Simulation summary

- Cu₂O₃ in #43, T/K = 300: r2SCAN meta-GGA median free path (heat carriers) 92 nm, median speed (heat carriers) 3.3 km/s, median lifetime (heat carriers) 24 ps
- MgNiFe₄O₈ in #12, T/K = 600: r2SCAN+U median free path (heat carriers) 55 nm, median speed (heat carriers) 4.0 km/s, median lifetime (heat carriers) 12 ps
- Mg₂GaTaN₄ in #31, T/K = 300: r2SCAN meta-GGA median free path (heat carriers) 280 nm, median speed (heat carriers) 3.3 km/s, median lifetime (heat carriers) 75 ps
- Hf₂N₂S in #194, T/K = 600: r2SCAN meta-GGA median free path (heat carriers) 22 nm, median speed (heat carriers) 2.5 km/s, median lifetime (heat carriers) 8.5 ps
- RuP₃ in #2, T/K = 600: r2SCAN meta-GGA median free path (heat carriers) 63 nm, median speed (heat carriers) 4.3 km/s, median lifetime (heat carriers) 13 ps
- Mg₃PdO₂(BO₃)₂ in #12, T/K = 600: r2SCAN meta-GGA median free path (heat carriers) 19 nm, median speed (heat carriers) 4.0 km/s, median lifetime (heat carriers) 4.6 ps
- LiAlSe₂ in #33, T/K = 300: r2SCAN meta-GGA median free path (heat carriers) 160 nm, median speed (heat carriers) 2.2 km/s, median lifetime (heat carriers) 62 ps
- AgNiAlF6 in P-31c, at 600 K: r2SCAN+U median free path (heat carriers) 2.6 nm, median speed (heat carriers) 1.9 km/s, median lifetime (heat carriers) 1.5 ps
- Ba₂YInS₅ in #36, T/K = 300: r2SCAN+rVV10 median free path (heat carriers) 24 nm, median speed (heat carriers) 1.9 km/s, median lifetime (heat carriers) 12 ps
- BiGa2Se4 in P4/nnc, at 300 K: r2SCAN+rVV10 median free path (heat carriers) 57 nm, median speed (heat carriers) 1.6 km/s, median lifetime (heat carriers) 38 ps
- Zn₂AlCr₃S₈ in #166, T/K = 300: r2SCAN meta-GGA median free path (heat carriers) 190 nm, median speed (heat carriers) 3.4 km/s, median lifetime (heat carriers) 48 ps
- PtAsS₄ in #12, T/K = 600: r2SCAN+rVV10 median free path (heat carriers) 13 nm, median speed (heat carriers) 2.8 km/s, median lifetime (heat carriers) 4.3 ps